DFT results

Compound & Symmetry & Functional & Remark & Total magnetic moment [μB/formula unit] \\
\hline
CuGeTb & #187 & r2SCAN meta-GGA & 4f moments left out & 0.00 \\
Cs2NiCl5 & P4/mmm & DFT (PBEsol) & - & 0.00 \\
O$_{7}$Ti$_{2}$W & #12 & r2SCAN+U & - & 0.00 \\
Li$_{2}$MnO$_{4}$Pt & #13 & r2SCAN meta-GGA & - & 0.00 \\
C$_{2}$HfN$_{2}$TaZr$_{2}$ & #65 & r2SCAN meta-GGA & - & 0.00 \\
AlSi2B4O5N4(OH) & P-1 & HSEsol & - & 0.00 \\
Ir$_{4}$NaSi$_{4}$Y & #123 & r2SCAN meta-GGA & - & 0.00 \\
m-Li$_{2}$O$_{3}$Zr & - & PBE0 & - & 0.00 \\
AgBr$_{6}$InRb$_{2}$ & #148 & r2SCAN+rVV10 & - & 0.00 \\
ZnNbO3F & P21/m & r2SCAN+U & - & 0.00 \\
Co$_{4}$NbTi & #216 & DFT (PBE) & - & 1.35 \\
ZrI2Br & C2/m & r2SCAN meta-GGA & - & 0.00 \\
Ba7Bi8TeCl40 & P2 & HSEsol & - & 0.00 \\
Ag$_{5}$Co & #123 & DFT-LDA & another spin order may be lower & 1.65 \\
Bi$_{2}$HfTi$_{3}$ & #12 & r2SCAN meta-GGA & - & 0.00 \\
In$_{7}$La$_{3}$Pt$_{4}$ & #12 & r2SCAN meta-GGA & - & 0.00 \\